ZnGaSnSb3 (space group Imm2) by AM05 => unit cell volume 375.1 Å³, number of atoms in the cell 12
Au2Pt3Ti (space group Cmmm, No. 65) by DFT (LDA) => unit cell volume (12 atoms) 183.0 Å³, volume per atom 15.25 Å³
manganese antimonate (space group P321, No. 150) by r2SCAN+U => unit cell volume 320.8 Å³, number of atoms in the cell 27
Sn3Rh7 (space group C2/m, No. 12) by optB86b-vdW => unit cell volume (Z = 2) 310.5 Å³
ClO2F (space group Cm) by r2SCAN+rVV10 => volume of the conventional unit cell 132.4 Å³, number of atoms in the cell 8
PbAgF6 (space group P-1, No. 2) by DFT-r2SCAN => unit cell volume (8 atoms) 122.6 Å³
HfTi4CN4 (space group R3m, No. 160) by MACE-MPA-0 (machine-learned potential) => unit-cell volume (hexagonal axes, Z = 3) 304.5 Å³
CoTeSe (space group Pca21) by DFT-r2SCAN => cell volume V (12 atoms) 231.5 Å³, volume per atom 19.29 Å³
MoAlB MAB phase (space group Cmcm) by r2SCAN+rVV10 => volume of the unit cell (12 atoms) 138.0 Å³
C15 Co2La by r2SCAN+rVV10 => volume of the unit cell (24 atoms) 387.4 Å³, volume per atom 16.14 Å³
Cs2Cu(SeO4)2·4H2O (space group P21/c) by DFT-r2SCAN => volume of the unit cell (50 atoms) 668.5 Å³
GaInCu2Pd2Ti2 (space group P-4m2, No. 115) by DFT-r2SCAN => unit cell volume 119.4 Å³, number of formula units Z 1
Fe3CoLi2O8 (space group P-1, No. 2) by r2SCAN+U => cell volume V (14 atoms) 139.3 Å³
stannite Cu2ZnSiTe4 (space group I-42m) by DFT-PBEsol => conventional cell volume (Z = 2) 415.5 Å³
AuAgRbKCs2P2 (space group P1, No. 1) by SevenNet-l3i5 (machine-learned potential) => unit cell volume 272.8 Å³, number of atoms in the cell 8
AlMn5Ti3 (space group C2/m, No. 12) by DFT-r2SCAN => cell volume V (Z = 4) 517.7 Å³
LaAlGe (space group P-6m2) by DFT-r2SCAN => cell volume 70.99 Å³, number of formula units Z 1
C17H13F4NO (space group P-1, No. 2) by r2SCAN+rVV10 => unit cell volume (Z = 2) 661.0 Å³, volume per atom 9.180 Å³
TaV (space group Pm-3m) by PET-OMAD-S (machine-learned potential) => volume of the unit cell (2 atoms) 30.62 Å³, volume per atom 15.31 Å³
Al2TaTi (space group P3m1, No. 156) by PET-MAD-S 1.6 (machine-learned potential) => volume of the conventional unit cell 201.6 Å³, number of formula units Z 3, volume per atom 16.80 Å³
Rh3As2 (space group P-3m1, No. 164) by DFT-r2SCAN => unit-cell volume 78.43 Å³, number of formula units Z 1, volume per atom 15.69 Å³
Ga9Co4La11 (space group Cmmm, No. 65) by DFT-r2SCAN => unit cell volume (Z = 2) 1154 Å³
Al3AuNb2 (space group R-3m, No. 166) by DFT-HSE06 => unit cell volume (hexagonal axes, Z = 3) 286.8 Å³, volume per atom 15.93 Å³
Cu2HgIn2Se3S2 (space group Cm) by DFT-PBEsol => cell volume V 470.0 Å³, number of formula units Z 2
Co7CuSr16Te8O48 (space group P-1, No. 2) by r2SCAN+U => volume of the unit cell (80 atoms) 1010 Å³, volume per atom 12.62 Å³
ZnAg4Mg2Ba (space group R-3m, No. 166) by DFT-r2SCAN => volume of the conventional unit cell (hexagonal axes) 544.3 Å³, number of formula units Z 3
cubic perovskite strontium zirconium oxide by DFT (LDA) => cell volume V 68.92 Å³, number of formula units Z 1
B2 PdMg by DFT-PBE => cell volume (2 atoms) 32.57 Å³
Mn3B4 (space group Immm, No. 71) by DFT-r2SCAN => volume of the conventional unit cell 113.8 Å³, number of atoms in the cell 14, volume per atom 8.130 Å³
CdTlKBr6 (space group P312, No. 149) by r2SCAN+rVV10 => volume of the conventional unit cell (9 atoms) 304.5 Å³
Cu2S (space group C2/m) by r2SCAN+D3(BJ) (remark: doubtful) => cell volume (Z = 4) 169.7 Å³
SnSiC2 (space group P-4m2) by SCAN => conventional cell volume 51.67 Å³, number of atoms in the cell 4